crystal  symmetry  theory  intraband plasma frequency [eV]  square root of the mean-square Fermi velocity [×10⁵ m/s]  electrical resistivity times electron MFP [×10⁻¹⁶ Ω m²]  minimum plasma frequency [eV]  largest principal plasma frequency [eV]  product of bulk resistivity and mean free path (ρ_0λ) along the optimal axis [×10⁻¹⁶ Ω m²]
RuPd3Pt12  P4/mmm  r2SCAN  5.46  3.41  6.93  4.64  5.82  6.13